{"formula": "Pb0.933Cd0.067S", "sg": "Fm-3m", "case": "random solid solution", "xc": "HSE06", "calculated bandgap bowing coefficient b [eV]": 0.44}
{"formula": "BiSbTe3", "sg": "R3m", "xc": "r2SCAN+rVV10 and r2SCAN", "maximum thickness-shear-mode (TSM) coupling coefficient k² [%]": 0.5, "highest e_31,f under substrate clamping [C/m2]": 0.36, "largest energy harvesting figure of merit e_31,f²/ε [GPa]": 0.1}
{"formula": "AgY2Cd", "sg": "P4/mmm", "case": "(001) plane strained biaxially by -1.2%", "xc": "MACE-MPA-0 (machine-learned potential)", "lowest Γ-point phonon frequency excluding acoustic modes (imaginary reported as negative) [cm^-1]": 79.30}
{"formula": "ordered Hf0.5Ti0.5Se2", "sg": "P2/m", "case": "under 1 GPa pressure", "xc": "r2SCAN+D3(BJ)+SOC", "electronic density of states near the Fermi level (within about 0.2 eV) [states/eV per atom]": 0.143}